DFT results

Compound; Space group; Theory; ⟨d_NN⟩ (Cu site, 12-fold coordination) [Å]
Cu8Al; C2/m; PBEsol; 2.551